Computed values

HSE run on LiSb3O8 [P21/c] finished: calculated band gap = 3.18 eV
HSEsol run on chalcopyrite copper gallium telluride, vanadium-for-Cu substitution, sublattice concentration 1/10 finished: calculated highest occupied to lowest unoccupied eigenvalue gap = 0.680 eV, total magnetic moment per cell = 4 μ_B, largest local magnetic moment (spin contribution) = 3.033 μ_B
HSE run on Na2CuNiF7 [Imma, no. 74] finished: calculated band gap = 1.85 eV
r²SCAN run on skutterudite LaRu4Sb12, dilute Mn dopant (remark: it replaces Ru) finished: dissolution energy at saturation = -0.32 eV, relaxation volume ΔV_rel = 5.1 Å³ per solute atom, magnetic moment of the solute atom = 3.3 μ_B
r²SCAN run on K2Ac2RhO7 [R-3c] finished: spacing between the uppermost valence band and the next one of like spin = 0.00 eV
r²SCAN run on Ti4Nb4Sn3 [I4/mmm, no. 139] finished: shortest Ti–Nb distance = 2.82 Å, shortest Nb–Sn distance = 2.92 Å, shortest Ti–Sn distance = 2.93 Å
r²SCAN with HSE06 band edges run on Ca2ScSbO6 [P21/c], Ca on Sc's site, in the growth that favours it most finished: formation energy in the +1 charge state with the Fermi level at the valence band maximum = 1.57 eV, formation energy in the 0 charge state with the Fermi level at the valence band maximum = 1.60 eV, formation energy in the -1 charge state with the Fermi level at the valence band maximum = 2.67 eV
r²SCAN run on YPdZnIn [F-43m, no. 216] finished: bulk elastic modulus = 95 GPa
LDA run on Si3GeTe4I4 [P1, no. 1], ε_biax = -2.25% in the (010) plane, all other strains zero finished: calculated E_g (direct) = 0.544 eV
r²SCAN+U run on MgMo2O4 [Fd-3m] finished: total magnetic moment per atom = 0.00 μ_B/atom
r²SCAN+U+rVV10 run on MnOs2F12 [P-1, no. 2] finished: formation enthalpy = -2.19 eV/atom
r²SCAN run on WSn3S4Se4 [R3m, no. 160], Cl-for-S substitution (Cl_S) (next to 3 Sn), sublattice concentration 1/8 finished: a-axis length = 7.662 Å, cell length c = 18.19 Å, average nearest-neighbor distance at the 3-coordinate dopant site = 2.841 Å, relative variation of the volume per atom = 1.920 %
r²SCAN run on Sr2RhZn [Amm2, no. 38] finished: formation enthalpy = -0.32 eV/atom
r²SCAN run on Ba2Zn4In3Ge [P-4m2, no. 115] finished: average QTAIM atomic volume of Ba = 27.6 Å3, average QTAIM atomic volume of Zn = 20.8 Å3, average QTAIM atomic volume of In = 27.4 Å3, average QTAIM atomic volume of Ge = 26.6 Å3
HSE run on Mg4HfN4 [P-1] finished: calculated min. direct gap = 2.49 eV
r²SCAN run on CoSbS3 [Pnma, no. 62] finished: conduction-band effective mass along a = 0.70 m₀, electron effective mass along the b axis = 1.0 m₀, effective mass of electrons along the crystallographic c axis = 2.2 m₀
r²SCAN+rVV10 run on Gd2Te5 [Cmcm, no. 63] finished: interlayer slip barrier per unit area = 4.04 meV/Å², interlayer sliding barrier (at the harder gap if there are two) = 4.04 meV/Å²
HSE run on Rh2Cd5 [Pbam], neutral Ar interstitial, 28-atom cell finished: DOS within ~0.4 eV of E_F = 0.285 states/eV per atom
r²SCAN run on RbYS2 [R-3m], +3.6% shear strain between [11-20] and [0001] finished: ⟨d_NN⟩ = 2.881 Å, distance from yttrium to the closest atom in its first coordination shell = 2.757 Å, longest Y bond length in the first coordination shell = 2.783 Å
r²SCAN+U shifted to the HSE06 gap run on MnSnO3 (manganese metastannate) [R-3c, no. 167] finished: calculated optical absorption onset relative to E_g = 0.35 eV, direct optical absorption onset E_onset at 10 μm⁻¹ = 4.79 eV, α_direct at λ = 589 nm = 0.00 per μm, ideal solar cell efficiency for a 0.5 μm thick absorber with direct absorption only = 5.4 %
r²SCAN+rVV10 with HSE06 band edges run on Ba2P2Se6 (barium hexaselenohypodiphosphate) [P2_1/c, no. 14], Cl-for-Se substitution (Cl_Se), Wyckoff 4e, fractional coordinates (0.15, 0.2, 0.96), defect formation energy minimized over allowed chemical potentials finished: formation energy in the +1 charge state with the Fermi level at the valence band maximum = -0.01 eV, formation energy in the 0 charge state with the Fermi level at the valence band maximum = 1.30 eV, formation energy in the -1 charge state with the Fermi level at the valence band maximum = 2.83 eV
HSE run on brannerite cadmium metavanadate, Ni-for-vanadium substitution (Ni_V) finished: charge-state transition level (2+/+) referenced to the VBM = 0.39 eV, charge-state transition level (2+/+) under the CBM = 3.29 eV, charge-state transition level (+/0) referenced to the VBM = 1.14 eV, charge-state transition level (+/0) under the CBM = 2.55 eV, charge-state transition level (2-/3-) referenced to the VBM = 2.67 eV, charge-state transition level (2-/3-) under the CBM = 1.02 eV
r²SCAN run on Rb2LiBrF6 [Pmmn] finished: ΔE(VB1–VB2) = 0.00 eV
HSE run on Ca2Ge2Sb [P4/mbm, no. 127] finished: calculated band gap = 0.00 eV